Computed values

Within r²SCAN, MnNbP (Pnma, no. 62) is found to have a shear modulus G of 119 GPa and a modulus of elasticity in tension of 294 GPa.

Ti4ZnAlO2 (P-6m2) was studied in r²SCAN, where its shear modulus G equals 97.8 GPa, its modulus of elasticity in tension equals 244 GPa, its ν equals 0.25, its calculated density equals 5.11 g/cm^3, its bulk modulus of elasticity equals 161 GPa and its universal anisotropy index A^U equals 0.12.

C17H16N2S (P-1) was studied in r²SCAN+rVV10, where its shear modulus G equals 6.2 GPa, its modulus of elasticity in tension equals 16.0 GPa, its ν equals 0.29, its calculated density equals 1.34 g/cm^3, its bulk modulus of elasticity equals 11.9 GPa and its universal anisotropy index A^U equals 3.7.

pseudocubic Si$_3$P$_4$ (P$\bar{4}$3m, no. 215) was studied in r²SCAN, where its shear modulus G equals 62 GPa and its modulus of elasticity in tension equals 146 GPa.

TaW (Fd-3m) was studied in r²SCAN, where its shear modulus G equals 75 GPa and its modulus of elasticity in tension equals 206 GPa.

SnPbYGe (Cmcm, no. 63) was studied in r²SCAN, where its shear modulus G equals 34 GPa and its modulus of elasticity in tension equals 86 GPa.

Nb3Mo5 (Imm2) was studied in r²SCAN, where its shear modulus G equals 99.1 GPa, its modulus of elasticity in tension equals 261 GPa, its ν equals 0.32, its calculated density equals 9.59 g/cm^3, its bulk modulus of elasticity equals 235 GPa and its universal anisotropy index A^U equals 0.46.

Within r²SCAN+U, CrFeO$_3$ (R3c, no. 161) is found to have a shear modulus G of 108 GPa and a modulus of elasticity in tension of 279 GPa.